{"formula": "orthorhombic BiAlO3 (bismuth aluminum oxide)", "sg": "No. 54", "xc": "hybrid DFT (HSE06)", "calculated smallest valence-to-conduction band separation at the same k-point [eV]": 3.54, "calculated band-gap energy (incl. SOC) [eV]": 3.26, "calculated Eg^dir (with SOC) [eV]": 3.30}
{"formula": "monoclinic C6H5N2NaO6", "sg": "No. 5", "xc": "r²SCAN+rVV10", "rigidity modulus [GPa]": 10.7, "Young's modulus E [GPa]": 28.1, "Poisson's ratio": 0.31, "crystal density [g cm⁻³]": 1.92, "bulk modulus (K) [GPa]": 22.0, "universal anisotropy": 3.3}